Simulation summary

tetragonal Tl2CdGeTe4 [I-42m, No. 121], 300 K by r2SCAN+rVV10 => single-grain lattice thermal conductivity κ_l (a axis, 100 nm grain) 0.22 W/(m K), κ_L ∥ b (within one 100 nm grain) 0.22 W/(m K), grain-interior phonon thermal conductivity parallel to c at 100 nm grain size 0.54 W/(m K)
tetragonal LaFeSn [P4/nmm, No. 129] by r²SCAN => calculated band gap 0.00 eV
(20-1) α-Bi2Ti4O11 surface, terminated by O (out of BiTiO2) over BiTiO (out of BiTiO2) and O by r²SCAN => occupied surface-state energy relative to the VBM 0.28 eV, half the trace of the surface stress tensor (tensile positive) 2.2 N/m
tetragonal AgLaOS(001) on cubic ScN(100) by r2SCAN+rVV10 => shortest interfacial contact distance 2.18 Å
tetragonal B2CS [I-42d, No. 122], 600 K by r²SCAN => single-grain lattice thermal conductivity κ_l (a axis, 100 nm grain) 34 W/(m K), κ_L ∥ b (within one 100 nm grain) 34 W/(m K), grain-interior phonon thermal conductivity parallel to c at 100 nm grain size 33 W/(m K)
Ti4Os5Al [P4/mmm] by r²SCAN => bulk elastic modulus 262 GPa
V2O3 [P-1], at 600 K by r2SCAN+U => frequency at 50% cumulative lattice thermal conductivity 101 cm-1, frequency at 90% cumulative lattice thermal conductivity 292 cm-1
trigonal Sr3Ga3SbSi2O14 [P321, No. 150], 300 K by r²SCAN => frequency at 50% cumulative lattice thermal conductivity 56 cm-1, frequency at 90% cumulative lattice thermal conductivity 254 cm-1
tetragonal Cs2CaCdSb2 [P-4m2, No. 115] by LDA => calculated band gap 0.58 eV
tetragonal SrTiO3, antimony hopping between interstitial positions, net charge +5 by r²SCAN => migration barrier in all three dimensions 3.76 eV
BaRhCu [P-6m2] by r²SCAN => stiffness matrix element C11 116 GPa, stiffness matrix element C12 67.7 GPa, stiffness matrix element C13 33.4 GPa, stiffness matrix element C33 86.2 GPa, stiffness matrix element C44 19.5 GPa
orthorhombic La3MnFe2C6 [Amm2, No. 38] by r²SCAN => bulk elastic modulus 124 GPa
cubic Tl4SrU3O12 [Im-3m, No. 229] by r2SCAN shifted to the HSE06 gap => photon energy hν at the 10 per micron onset of direct absorption 4.02 eV, 589 nm absorption coefficient due to k-conserving transitions 0.00 per μm, ideal solar cell efficiency η (thickness L = 0.5 μm, direct absorption) 0.9 %
hexagonal Ti4C3Bi [P63/mmc, No. 194], substitutional arsenic on the bismuth site (AsBi), 25% As doping by r²SCAN => a-axis length 3.167 Å, c-axis lattice parameter 23.19 Å, average bond length at the dopant site (12 nearest neighbors) 2.889 Å, per-atom volume change ΔV/V_0 -2.445 %
CaInGaF6 [P312] by r2SCAN shifted to the HSE06 gap => refractive index in the long-wavelength limit 1.57, optical permittivity ε_opt 2.46, refractive index at 589 nm 1.60, optical anisotropy Δn in the long-wavelength limit 0.015, optical birefringence at 589 nm 0.017, Abbe no. 26
monoclinic K2BaSn2S4 [C2/m, No. 12] by r2SCAN+rVV10 => E above hull 81 meV per atom, E_coh per atom 3.82 eV atom⁻¹, volumetric mass density 3.64 g/cm3, formation energy E_f calculated with spin–orbit coupling (SOC) -1.227 eV atom⁻¹
(111) monoclinic LiMoOCl2F3 surface [C2/m, No. 12] by r2SCAN+rVV10 (remark: perhaps lowered by a distortion) => surface energy 0.11 J/m^2
LaPt2CuGa2 [Cmmm] by r²SCAN => absorption cross section per unit volume of a small sphere in water from 400 to 700 nm 23 μm²/μm³, absorption cross section per unit volume of a small sphere in water from 700 to 1350 nm 6.0 μm²/μm³
a-Se0.83Ge0.17 by r2SCAN+rVV10 (remark: a learned potential made the glass; this method failed its lab check; its conductivities tend to be low) => AF thermal conductivity at 600 K 0.126 W/(m K)
(100) monoclinic Li4SeO5 surface [C2/c, No. 15], terminated by Li over O and Li, from the bulk band edges by r²SCAN => VBM depth below vacuum 5.82 eV
LiCaYBr6 [P-31c], interstitial H, in the growth that favours it most by r2SCAN+rVV10 with HSE06 band edges => defect formation energy at mid-gap 2.09 eV
a-Sn0.66Mg0.25Si0.09O1.75 by r2SCAN+rVV10 (remark: a learned potential made the glass) => harmonic specific heat at 500 K 0.525 J g⁻¹ K⁻¹, harmonic specific heat at 600 K 0.545 J g⁻¹ K⁻¹
orthorhombic CrRu2Ir [Pnma, No. 62] by r²SCAN => average volume per atom 13.5 A^3/atom
Bi2CoFeO6 [R3] by HSE => calculated band gap 2.98 eV